DFT results

DFT (PBEsol) run on Pb₂AlYMg in P3m1, trigonal finished: E_form = -0.18 eV per atom
PET-MAD-S 1.6 (machine-learned potential) run on GaAuNb in P6₃/mmc, hexagonal finished: E_form = -0.22 eV per atom
r2SCAN meta-GGA run on VZr₂SrN₅ in P2₁, monoclinic finished: E_form = -1.49 eV per atom
r2SCAN+U run on K2Cu5(OH)4Cl8·2H2O in Pc finished: E_form = -1.12 eV per atom
r2SCAN meta-GGA run on NbScN₂ in P6₃/mmc, hexagonal finished: E_form = -1.91 eV per atom
r2SCAN+rVV10 run on Pd₂NbYSe₅ in Cm, monoclinic finished: E_form = -1.01 eV per atom
r2SCAN meta-GGA run on GeC₃F in P3̄m1, trigonal finished: E_form = -0.57 eV per atom
r2SCAN meta-GGA run on ThOs2B2 in Fddd finished: E_form = -0.57 eV per atom